First-principles data

When L21 Co₂HfAl is calculated with r²SCAN, the volume of the unit cell is 218.6 Å³ and the number of formula units Z is 4.

When the Ta-Mo-Fe compound Ta₂MoFe [#225] is calculated with GGA-PBEsol, the volume of the unit cell (Z = 4) is 240.7 Å³.

We ran PET-MAD-S 1.6 (machine-learned potential) on Ga₂AlN₃ (gallium aluminum nitride) [#156] and found that its volume of the unit cell (Z = 1) is 66.38 Å³.

When PbAs₂Te₄ [#166] is calculated with rVV10, the volume of the unit cell (hexagonal axes, Z = 3) is 654.5 Å³.

When Zn₂GeSiAs₄ [#121] is calculated with r2SCAN+rVV10, the volume of the unit cell is 347.7 Å³, the number of formula units Z is 2 and the volume per atom is 21.73 Å³.

We ran r²SCAN on eta-TiNi₃ [#194] and found that its volume of the unit cell (Z = 4) is 182.1 Å³.

We ran r2SCAN+rVV10 on lutetium thiophosphate (LuPS₄) [#2] and found that its volume of the unit cell (Z = 2) is 275.3 Å³ and its volume per atom is 22.94 Å³.

When D019 YMg3 [P63/mmc] is calculated with HSE, the volume of the unit cell (Z = 2) is 201.4 Å³ and the volume per atom is 25.18 Å³.